DFT results

compound  space group  system  theory  result  experiment
hexagonal LuRhSn  P-62m  element: Sn  PBEsol, harmonic  ratio of upper to lower edge frequency of the lowest phonon band gap (PBEsol, 1 if no gap) 1; zero-point vibrational energy calculated with PBEsol 22.3 meV atom⁻¹; S<sub>vib</sub> (298 K, PBEsol) 122.7 J/(mol K); mean vibration frequency ⟨ω⟩ of tin atoms with the PBEsol functional 136 cm^-1; tin mean force constant ⟨F⟩ calculated with PBEsol 143 N/m  -
trigonal cadmium metal (Cd)  P-3m1  -  PBEsol, harmonic  ratio of upper to lower edge frequency of the lowest phonon band gap (PBEsol, 1 if no gap) 1; zero-point vibrational energy calculated with PBEsol 14.4 meV atom⁻¹; S<sub>vib</sub> (298 K, PBEsol) 52.8 J/(mol K); harmonic C<sub>v</sub>(298 K) from PBEsol 24.6 J/(mol K)  Cd (P63/mmc): standard entropy = 51.5 J/(mol K) (298 K); Cd (γ): heat capacity = 25.9 J/(mol K) (single crystal, 298 K)
orthorhombic ZrMoGe  Pnma  element: Ge  PBEsol, harmonic  ratio of upper to lower edge frequency of the lowest phonon band gap (PBEsol, 1 if no gap) 1; zero-point vibrational energy calculated with PBEsol 35.7 meV atom⁻¹; S<sub>vib</sub> (298 K, PBEsol) 87.3 J/(mol K); mean vibration frequency ⟨ω⟩ of germanium atoms with the PBEsol functional 210 cm^-1; germanium mean force constant ⟨F⟩ calculated with PBEsol 206 N/m; PBEsol rms displacement of Ge along one axis at 0 K 0.0356 Å  -
trigonal BaPb<sub>2</sub>F<sub>6</sub>  P-3m1  -  PBEsol, harmonic  ratio of upper to lower edge frequency of the lowest phonon band gap (PBEsol, 1 if no gap) 1.17; zero-point vibrational energy calculated with PBEsol 29.8 meV atom⁻¹; S<sub>vib</sub> (298 K, PBEsol) 324.0 J/(mol K)  -
trigonal Ti<sub>6</sub>Sb<sub>2</sub>N  P-3m1  -  PBEsol, harmonic  ratio of upper to lower edge frequency of the lowest phonon band gap (PBEsol, 1 if no gap) 1.09; zero-point vibrational energy calculated with PBEsol 42.4 meV atom⁻¹; S<sub>vib</sub> (298 K, PBEsol) 252.9 J/(mol K); harmonic C<sub>v</sub>(298 K) from PBEsol 198.9 J/(mol K)  -
orthorhombic LaAuOSe  Cmme  -  PBEsol, harmonic  ratio of upper to lower edge frequency of the lowest phonon band gap (PBEsol, 1 if no gap) 1.07; zero-point vibrational energy calculated with PBEsol 32.7 meV atom⁻¹; S<sub>vib</sub> (298 K, PBEsol) 146.8 J/(mol K); harmonic C<sub>v</sub>(298 K) from PBEsol 92.0 J/(mol K)  -
LuAlCO  P3m1  element: Al  PBEsol, harmonic  ratio of upper to lower edge frequency of the lowest phonon band gap (PBEsol, 1 if no gap) 1.12; zero-point vibrational energy calculated with PBEsol 69.0 meV atom⁻¹; S<sub>vib</sub> (298 K, PBEsol) 74.0 J/(mol K); mean vibration frequency ⟨ω⟩ of aluminum atoms with the PBEsol functional 372 cm^-1; aluminum mean force constant ⟨F⟩ calculated with PBEsol 250 N/m; PBEsol rms displacement of Al along one axis at 0 K 0.0441 Å  -
rhombohedral Cu<sub>2</sub>NiMnO<sub>6</sub>  R3  -  PBEsol, harmonic  ratio of upper to lower edge frequency of the lowest phonon band gap (PBEsol, 1 if no gap) 1; zero-point vibrational energy calculated with PBEsol 65.4 meV atom⁻¹; S<sub>vib</sub> (298 K, PBEsol) 174 J/(mol K)  -
zirconium sulfocarbide MAX phase (Zr2CS)  -  -  PBEsol, harmonic  ratio of upper to lower edge frequency of the lowest phonon band gap (PBEsol, 1 if no gap) 1.49; zero-point vibrational energy calculated with PBEsol 57.8 meV atom⁻¹; S<sub>vib</sub> (298 K, PBEsol) 81.6 J/(mol K)  -
monoclinic KSiHS  P2<sub>1</sub>/m  -  PBEsol, harmonic  ratio of upper to lower edge frequency of the lowest phonon band gap (PBEsol, 1 if no gap) 1.43; zero-point vibrational energy calculated with PBEsol 78.7 meV atom⁻¹; S<sub>vib</sub> (298 K, PBEsol) 106.0 J/(mol K)  -
tetragonal YPd<sub>2</sub>Ge<sub>2</sub>  I4/mmm  element: Ge  PBEsol, harmonic  ratio of upper to lower edge frequency of the lowest phonon band gap (PBEsol, 1 if no gap) 1.08; zero-point vibrational energy calculated with PBEsol 26.7 meV atom⁻¹; S<sub>vib</sub> (298 K, PBEsol) 187.5 J/(mol K); mean vibration frequency ⟨ω⟩ of germanium atoms with the PBEsol functional 179 cm^-1; germanium mean force constant ⟨F⟩ calculated with PBEsol 157 N/m; PBEsol rms displacement of Ge along one axis at 0 K 0.0414 Å  -
tetragonal thallium indium selenide (TlInSe2)  I4/mcm  element: Tl  PBEsol, harmonic  ratio of upper to lower edge frequency of the lowest phonon band gap (PBEsol, 1 if no gap) 1.22; zero-point vibrational energy calculated with PBEsol 18.6 meV atom⁻¹; S<sub>vib</sub> (298 K, PBEsol) 198.4 J/(mol K); mean vibration frequency ⟨ω⟩ of thallium atoms with the PBEsol functional 39 cm^-1; thallium mean force constant ⟨F⟩ calculated with PBEsol 22 N/m  -
cubic La<sub>3</sub>Al  Pm-3m  -  PBEsol, harmonic  ratio of upper to lower edge frequency of the lowest phonon band gap (PBEsol, 1 if no gap) 1.4; zero-point vibrational energy calculated with PBEsol 17.2 meV atom⁻¹; S<sub>vib</sub> (298 K, PBEsol) 196.0 J/(mol K); harmonic C<sub>v</sub>(298 K) from PBEsol 97.6 J/(mol K)  -
half-Heusler HfNiSn  F-43m  element: Sn  PBEsol, harmonic  ratio of upper to lower edge frequency of the lowest phonon band gap (PBEsol, 1 if no gap) 1.09; zero-point vibrational energy calculated with PBEsol 30.6 meV atom⁻¹; S<sub>vib</sub> (298 K, PBEsol) 99.3 J/(mol K); harmonic C<sub>v</sub>(298 K) from PBEsol 70.5 J/(mol K); mean vibration frequency ⟨ω⟩ of tin atoms with the PBEsol functional 154 cm^-1; PBEsol rms displacement of Sn along one axis at 298 K 0.064 Å  -
cubic cesium hexaiodozirconate (Cs2ZrI6)  Fm-3m  element: Cs  PBEsol, harmonic  ratio of upper to lower edge frequency of the lowest phonon band gap (PBEsol, 1 if no gap) 1.4; zero-point vibrational energy calculated with PBEsol 12.7 meV atom⁻¹; S<sub>vib</sub> (298 K, PBEsol) 531.0 J/(mol K); harmonic C<sub>v</sub>(298 K) from PBEsol 221.4 J/(mol K); mean vibration frequency ⟨ω⟩ of cesium atoms with the PBEsol functional 35 cm^-1; PBEsol rms displacement of Cs along one axis at 298 K 0.237 Å  -
rhombohedral TlInI<sub>2</sub>  R-3m  element: Tl  PBEsol, harmonic  ratio of upper to lower edge frequency of the lowest phonon band gap (PBEsol, 1 if no gap) 1; zero-point vibrational energy calculated with PBEsol 9.3 meV atom⁻¹; S<sub>vib</sub> (298 K, PBEsol) 250.4 J/(mol K); harmonic C<sub>v</sub>(298 K) from PBEsol 99.2 J/(mol K); mean vibration frequency ⟨ω⟩ of thallium atoms with the PBEsol functional 39 cm^-1; PBEsol rms displacement of Tl along one axis at 298 K 0.202 Å  -